Calculations on Sc5As2Se2 [Cmce] with DFT-r2SCAN yield a principal component of the electric field gradient at the arsenic site of -1.63 ×10²¹ V/m², an EFG asymmetry parameter η at the As site of 0.00, an As quadrupolar coupling constant CQ (absolute value) of 12.2 MHz, a highest As NQR frequency of 6.12 MHz, a principal component of the electric field gradient at the selenium site of 2.00 ×10²¹ V/m² and an EFG asymmetry parameter η at the Se site of 0.48.

Calculations on ScCrCl6 [C2] with DFT-HSE06 yield a computed band gap of 4.0 eV.

Calculations on AlWO5 [Pmm2] with r2SCAN+rVV10 yield a computed smallest direct gap of 1.31 eV.

With DFT-r2SCAN, we obtain for beta-Nb2C [P-31m] a percent expansion of the a axis for 1% volume expansion of 0.33 and a per cent change in c-axis length for a unit-cell volume change of 1 per cent of 0.34.